Calculated properties

Crystal; Space group; Case; Theory; Remark; Result
Sc3PdAg2; P4/mmm; -; r²SCAN+D3(BJ)-ATM; -; electronic density of states near the Fermi level (within about 0.2 eV) 0.711 states/eV per atom
Ba2Cu2In; Immm; on the lattice of Ba2Ag2In; DFT (PBEsol); -; "electronic density of states near the Fermi level (within about 0.2 eV) 0.702 states/eV per atom; unscreened plasma energy averaged over polarisation directions 3.588 eV; product of resistivity and electron mean free path, averaged over directions 18.41 10⁻¹⁶ Ω m²"
AgCu5; R32, #155; -; TM; -; electronic density of states near the Fermi level (within about 0.2 eV) 0.332 states/eV per atom
In4NPSb2; R3m, #160; -; r2SCAN meta-GGA; -; electronic density of states near the Fermi level (within about 0.2 eV) 0.127 states/eV per atom
bismuth oxytelluride (Bi2O2Te); I4/mmm, #139; under uniaxial strain of +1% in the [001] direction; TM; -; "electronic density of states near the Fermi level (within about 0.2 eV) 0.045 states/eV per atom; strain energy per atom 0.385 meV per atom; axial stress under uniaxial loading (tensile positive) 0.800 GPa"
Re4SiV3; Pmmm, #47; -; r2SCAN meta-GGA; -; electronic density of states near the Fermi level (within about 0.2 eV) 0.483 states/eV per atom
Br2ClV; Ama2, #40; -; rVV10; -; "electronic density of states near the Fermi level (within about 0.2 eV) 0.696 states/eV per atom; spin polarization around the Fermi energy 98.89 %; maximum spin magnetic moment on a single atom 1.815 μ_B"
HfPt2Y; P4/mmm, #123; -; DFT (PBEsol); -; "electronic density of states near the Fermi level (within about 0.2 eV) 0.757 states/eV per atom; ⟨vF⟩ 4.612 10⁵ m/s; Voigt–Reuss–Hill shear modulus 39.97 GPa; VRH-averaged elastic modulus E 109.7 GPa; C11 191.1 GPa; C12 119.8 GPa"
GaIrLa2Sb; P4/mmm, #123; -; vdW-DF-cx; -; electronic density of states near the Fermi level (within about 0.2 eV) 0.511 states/eV per atom
ordered Mg0.5Zn0.5HfPt2; R-3m, #166; under uniaxial strain of +2.4% in the [0001] direction; r2SCAN meta-GGA; -; "electronic density of states near the Fermi level (within about 0.2 eV) 0.462 states/eV per atom; strain energy per atom 3.647 meV per atom; axial stress under uniaxial loading (tensile positive) 2.718 GPa"
rock-salt InAs; Fm-3m; -1.5% uniaxial strain along [110]; r²SCAN+D3(BJ); -; "electronic density of states near the Fermi level (within about 0.2 eV) 0.519 states/eV per atom; ⟨vF⟩ 8.037 10⁵ m/s; strain energy per atom 1.608 meV per atom; axial stress under uniaxial loading (tensile positive) -1.435 GPa"
AuCr3; Cmmm, #65; -; HSE06 hybrid DFT; "not the ground state; doubtful"; "electronic density of states near the Fermi level (within about 0.2 eV) 0.559 states/eV per atom; ⟨vF⟩ 4.786 10⁵ m/s"